Computed values

Hf4GaSb (space group P4/mcc) by r²SCAN => EFG tensor eigenvalue Vzz for Hf 9.03 ×10²¹ V/m², ηQ(Hf) 0.07, magnitude of CQ(Hf) 736 MHz, highest-frequency Hf NQR line 158 MHz, EFG tensor eigenvalue Vzz for Ga 7.36 ×10²¹ V/m², ηQ(Ga) 0.00
O7Pd2V2 (space group C2/c) by r²SCAN => EFG tensor eigenvalue Vzz for V 3.28 ×10²¹ V/m², ηQ(V) 0.32, magnitude of CQ(V) 4.13 MHz, highest-frequency V NQR line 0.875 MHz